Simulation summary

Within DFT (r2SCAN), SrCu4P3 [P4/mmm] is found to have a (ρλ)_max (worst transport axis) of 18.2 ×10⁻¹⁶ Ω m². Within DFT (r2SCAN), orthorhombic SrRh [#63] is found to have a volume-normalized absorption cross section of a small nanosphere in water (400–700 nm) of 14 μm²/μm³ and a volume-normalized absorption cross section of a small nanosphere in water (700–1350 nm) of 6.4 μm²/μm³. trigonal BiSnIrO6 [#163] was studied in DFT (r2SCAN), where its Fermi-level DOS including spin-orbit effects equals 0.30 per eV per atom. The (10-11) surface of trigonal SrIn2Ge6As2 [#164] was studied in DFT (r2SCAN), where its E_vac − EF equals 4.51 eV.